Within DFT (r2SCAN), Al3Sn2Y3 in Cmcm is found to have a bulk elastic modulus of 71 GPa.
Within r2SCAN shifted to the HSE06 gap, hexagonal gadolinium chloride is found to have a n∞ of 1.87, a high-frequency dielectric constant of 3.49, a real refractive index (589 nm) of 1.90, a long-wavelength birefringence of 0.046, a Δn at 589 nm of 0.048 and an Abbe number (νd) of 44.
Within r2SCAN+DMFT at 600 K, CoN2Y2 in I4/mmm (double counting: following, bands: r2scan, kelvin: 600) is found to have a spectral weight on magnetic ions normalised to the total at the poorer edge of the DMFT energy gap, assigned 0 if there is no gap or a broad band sets it of 0.00 %.
Within r2SCAN+U, Co2O4Sr in P2_1/m is found to have a √⟨u²⟩ per Cartesian component for Sr at 0 K of 0.036 Å, a √⟨u²⟩ per Cartesian component for Co at 0 K of 0.032 Å and a √⟨u²⟩ per Cartesian component for O at 0 K of 0.049 Å.
Within DFT (r2SCAN), beta-AlGaO3 is found to have a specific heat capacity at room temperature of 0.595 J/(g K).
Ba3OS4Si in R3m (at 0.5 GPa) was studied in DFT-PBEsol, where its theoretical Eg^dir equals 2.747 eV.
AcFeHfO5 in C2/c was studied in r2SCAN+U, where its average Bader charge of Fe equals 1.80 e, its average Bader charge of Ac equals 2.34 e, its average Bader charge of Hf equals 2.72 e and its average Bader charge of O equals -1.37 e.
Sc3As2Se in Immm was studied in PET-OMAD-S (machine-learned potential), where its lowest zone-center optical phonon frequency (negative if imaginary) equals 105.1 cm⁻¹.
CaAu2Si in Cmcm was studied in DFT (r2SCAN), where its 3d-projected local density of states at the Fermi level per eV per calcium atom equals 0.27, its 5d-projected local density of states at the Fermi level per eV per gold atom equals 0.078 and its 3p-projected local density of states at the Fermi level per eV per silicon atom equals 0.37.
Within hybrid DFT (HSE06), Mn3Fe4V6O24 in P-1 is found to have a theoretical E_gap of 2.29 eV.
Within r2SCAN+rVV10 with HSE06 band edges, MnO(100) deposited on InGaAs2(100) [zincblende (110)] is found to have an Ev(MnO) - Ev(InGaAs2) of -0.44 eV and an Ec(MnO) - Ec(InGaAs2) of 2.01 eV.
LaMo3(BO3)4 in R32 (at 600 K) was studied in r2SCAN+U, where its κL,a equals 1.8 W/mK, its κ_lat (b axis) equals 1.8 W/mK and its lattice thermal conductivity along the c axis equals 1.7 W/mK.
Within r2SCAN+rVV10, Am2Se4Sr in I-42d is found to have a ΔEf of -1.98 eV/atom.
Al3Cu2Mo in P4/mmm was studied in EAM (force field) (remark: doubtful: it relaxed to a cell whose proportions differ from the given one's by over 8%), where its Voigt–Reuss–Hill shear modulus equals 33.27 GPa, its Young's modulus (Voigt–Reuss–Hill average) equals 90.37 GPa, its elastic tensor component C11 equals 170.3 GPa, its elastic tensor component C12 equals 56.20 GPa, its elastic tensor component C13 equals 89.42 GPa and its elastic tensor component C33 equals 146.2 GPa.
Within r2SCAN and r2SCAN+rVV10, PtSe4Sn in P2/m is found to have a high-frequency dielectric constant of 13.1, a phonon contribution to the static permittivity of 4.65, a refractive index of 3.62, a n_max − n_min of 0.590, an electronic zero-frequency reflectivity R(0) of 0.322 and a high-frequency polarizability α∞ of 27.3 Å³ per formula unit.
Within DFT (r2SCAN), V2NiGa in P4/mmm is found to have a ħω_p of 4.20 eV, a vF,rms of 3.11 ×10⁵ m/s, a ρ0 × λ of 9.54 ×10⁻¹⁶ Ω m², a minimum plasma frequency of 4.11 eV, a maximum Drude plasma frequency of 4.24 eV and a resistivity × MFP along the best axis of 8.55 ×10⁻¹⁶ Ω m².
K2O4Rb2Rh in C2/m was studied in DFT (r2SCAN), where its maximum sphere-projected spin moment equals 1.34 Bohr magnetons.
Within r2SCAN+rVV10, BrHSeZr in R3m (remark: doubtful: it includes the strain energy of another functional's geometry) is found to have a ΔEf of -1.41 eV/atom.
K6MnSe4 in P6_3mc was studied in r2SCAN+rVV10, where its G equals 10.7 GPa, its elastic modulus (E) equals 27.6 GPa, its negative ratio of transverse to axial strain equals 0.29, its ρ equals 2.84 g/cc, its bulk modulus equals 22.0 GPa and its universal anisotropy index A^U equals 0.22.
Within an independent-particle absorption spectrum (r2SCAN, shifted to HSE06's gap), MgBeSe2 in I-42d (gap: HSE06, wavelength: 589, thickness: 500) is found to have a theoretical blueshift of the optical absorption onset from the electronic band gap of 0.59 eV, a real refractive index (589 nm) of 2.31 and a Δn at 589 nm of 0.010.
NiGe(101) grown on TaRuSb(110) was studied in r2SCAN+rVV10, where its minimum interfacial distance equals 2.45 Å and its interface dipole Δ equals 0.61 eV.
monocalcium aluminate in P2_1/m (-2.4% uniaxial strain along [100]) was studied in hybrid DFT (HSE06), where its theoretical Eg^dir equals 6.873 eV.
Within hybrid DFT (HSE06), Mo2S3Se3Ti in P3m1 is found to have a theoretical E_gap of 0.00 eV.
The (100) surface of Mn7Fe in Fm-3m was studied in DFT (r2SCAN), where its surface energy γ equals 1.95 J/m2.
Within hybrid DFT (HSE06), Ge3Ta5 in I4/mcm is found to have a ΔEf of -0.48 eV/atom.
Within DFT (r2SCAN), Hg3MgNiRh in C2/m is found to have a theoretical E_gap of 0.00 eV.
CoO6PtY2 in P2_1/c was studied in r2SCAN+U, where its effective mass of electrons along the crystallographic b axis equals 1.5 m_e, its effective mass mn* for electrons 4° away from the a axis equals 3.6 m_e and its electron effective mass at 4° from the normal to the ab plane equals 3.8 m_e.
Within r2SCAN+rVV10, the (001) surface plane of Bi2LaS6Sr in P2_1/c (terminated by Bi (out of BiS), with S, S (out of BiS) and Sr beneath, from the bulk band edges) is found to have a surface ionization energy of 4.16 eV.
Within r2SCAN+rVV10, a random mixed crystal of InGaAs (11.1% In) in F-43m is found to have a ΔEf of -0.42 eV/atom.
Within DFT (r2SCAN), Au2HPS4 in P1 is found to have a lowest zone-center optical phonon frequency (negative if imaginary) of 45.22 cm⁻¹, a mean electronic dielectric constant ε∞ of 4.831 and a directionally averaged long-wavelength refractive index of 2.198.
Within r2SCAN+rVV10 with HSE06 band edges, K on Ba's site in BaAu2SnS4 in C2221 (in the growth that favours it most) is found to have a defect formation energy of the 0 charge state for EF at the valence band edge of 0.51 eV and a defect formation energy of the -1 charge state for EF at the valence band edge of 0.56 eV.
Within hybrid DFT (HSE06), a defect pair of a selenium-for-arsenic substitution and an arsenic antisite on the gallium site in zinc-blende gallium arsenide in F-43m is found to have an E_bind ((As_Ga–Se_As)¹⁺ from As_Ga⁰ + Se_As¹⁺, > 0 is attractive) of 0.63 eV.